Calculated properties

At the DFT (r2SCAN) level, CaMn4Ge6 in I-42m shows a field gradient Vzz (Ca) of 1.83 ×10²¹ V/m², a field gradient's asymmetry (Ca) of 0.29, a quadrupole coupling size (Ca) of 1.81 MHz, a highest NQR line (Ca) of 0.384 MHz, a field gradient Vzz (Mn) of -5.27 ×10²¹ V/m² and a field gradient's asymmetry (Mn) of 0.67.
According to r²SCAN with HSE06 band edges, antisite scandium on the yttrium sublattice (Sc_Y) in YScO3 in Pnma (remark: further charges may be stable) has a transition level above valence band (0/-1) of 5.43 eV, a transition level below conduction band (0/-1) of 0.90 eV, a transition level above valence band (-1/-2) of 5.76 eV and a transition level below conduction band (-1/-2) of 0.57 eV.